DFT results

Compound, Symmetry, Method, Result, lab value
baddeleyite titanium dioxide (TiO2), -, DFT-PBEsol, lowest ω_opt(Γ) (< 0 if imaginary) 136.2 cm^-1; mean linear thermal expansivity at room temperature 7.304 ×10⁻⁶ K⁻¹; Grüneisen parameter at room temperature 1.369; Cp at room temperature 54.33 J/(mol K); standard entropy at 298.15 K 42.15 J/(mol K), "TiO2 (phase not stated): standard entropy 50.33 J/(mol K) (298 K); TiO2 (rutile, P42/mnm): linear thermal expansion coefficient 9 10⁻⁶/K (ceramic, 298 to 1273 K, fully dense), Grüneisen parameter 1.65 (293 K), heat capacity 55.1 J/(mol K)"
Na3TbTl4, I-4m2, "PBEsol, quasi-harmonic to first order, at constant pressure, with the electrons' part, if any", molar heat capacity Cp at room temperature using the PBEsol functional 204.0 J/(mol K), -
YbAg5, P6_3mc, "PBEsol, quasi-harmonic to first order, at constant pressure, with the electrons' part, if any", molar heat capacity Cp at room temperature using the PBEsol functional 154.8 J/(mol K), -
B3 beryllium sulfide (BeS), -, DFT-PBEsol, mean linear thermal expansivity at room temperature 5.804 ×10⁻⁶ K⁻¹; Grüneisen parameter at room temperature 0.799; Cp at room temperature 36.16 J/(mol K); standard entropy at 298.15 K 30.14 J/(mol K), "heat capacity 34 J/(mol K) (298 K), standard entropy 34 J/(mol K) (298 K)"